With PET-OMat, anharmonic (SCPH), at 300 K, on a structure that the potential relaxed and DFT didn't, we obtain for KCu₃O₄ (space group P4/mmm) (temperature: 300) a volume at 300 K from SCPH with a machine-learned potential of 15.82 Å^3/atom and a vibrational entropy at 300 K by SCPH in a learned potential of 209.6 J/(mol K). With DFT-PBEsol, we obtain for ZrTiN₂ (space group P4/mmm) an orientation-averaged linear thermal expansion coefficient α_L(300 K) of 6.843 ×10⁻⁶ K⁻¹, a mean Gruneisen parameter ⟨γ⟩ (300 K) of 1.873, a heat capacity C_p at 300 K of 79.08 J/(mol K) and a S(298.15 K) of 71.24 J/(mol K). Calculations on Li₄Zn₄As₃P (space group P-43m) with DFT-PBEsol yield an orientation-averaged linear thermal expansion coefficient α_L(300 K) of 15.98 ×10⁻⁶ K⁻¹, a mean Gruneisen parameter ⟨γ⟩ (300 K) of 1.340, a heat capacity C_p at 300 K of 274.0 J/(mol K), a S(298.15 K) of 340.8 J/(mol K) and a birefringence (n_e − n_o) of 0.000. With PET-OMAD-S (machine-learned potential), we obtain for CdZnTe₂ (space group P3m1) a S(298.15 K) of 178.24 J/(mol K).